First-principles data

- triclinic Ca<sub>2</sub>PbSi<sub>3</sub>O<sub>9</sub> (P-1): G0W0@r2SCAN (with r2SCAN's spin-orbit coupling added) theoretical E<sub>g</sub>^dir (G0W0+SOC) 6.69 eV, theoretical G0W0+SOC direct–fundamental gap difference 0.00 eV
- cubic CsTiBO<sub>4</sub> (F-43m): G0W0@r2SCAN (with r2SCAN's spin-orbit coupling added) theoretical E<sub>g</sub>^dir (G0W0+SOC) 6.73 eV, theoretical G0W0+SOC direct–fundamental gap difference 0.11 eV
- monoclinic Ca<sub>2</sub>InGa<sub>2</sub>GeSi<sub>2</sub>O<sub>12</sub>F (P2<sub>1</sub>/m): G0W0@r2SCAN (with r2SCAN's spin-orbit coupling added) theoretical E<sub>g</sub>^dir (G0W0+SOC) 6.28 eV, theoretical G0W0+SOC direct–fundamental gap difference 0.00 eV
- half-Heusler ScRhTe: G0W0@r2SCAN (with r2SCAN's spin-orbit coupling added) theoretical E<sub>g</sub>^dir (G0W0+SOC) 0.71 eV, theoretical G0W0+SOC direct–fundamental gap difference 0.00 eV
- spinel sodium tungstate: G0W0@r2SCAN (with r2SCAN's spin-orbit coupling added) theoretical E<sub>g</sub>^dir (G0W0+SOC) 7.85 eV, theoretical G0W0+SOC direct–fundamental gap difference 0.00 eV
- hexagonal ScAlCO (P6<sub>3</sub>mc): G0W0@r2SCAN theoretical E<sub>g</sub>^dir (G0W0+SOC) 3.76 eV, theoretical G0W0+SOC direct–fundamental gap difference 1.19 eV
- ilmenite sodium bismuthate (R-3): G0W0@r2SCAN (with r2SCAN's spin-orbit coupling added) theoretical E<sub>g</sub>^dir (G0W0+SOC) 3.18 eV, theoretical G0W0+SOC direct–fundamental gap difference 0.15 eV